First-principles data

* glassy Zr33.33O66.67, Ce replacing Zr (Ce_Zr), averaged over sites, EF = E_VBM, chemical potentials from fcc Ce and ω-phase Zr: r²SCAN (remark: the same calculation in HSE06 failed its lab check; a learned potential made the glass) formation energy (charge +1) 0.49 eV, formation energy (charge 0) 0.63 eV, formation energy (charge -1) 3.31 eV
* glassy Ti33.33O66.67, Au replacing Ti (Au_Ti), averaged over sites, EF = E_VBM, chemical potentials from fcc Au and ω-phase Ti: r²SCAN (remark: the same calculation in HSE06 failed its lab check; a learned potential made the glass) formation energy (charge 0) 11.03 eV, formation energy (charge -1) 11.62 eV, formation energy (charge -2) 13.78 eV, formation energy (charge -3) 15.39 eV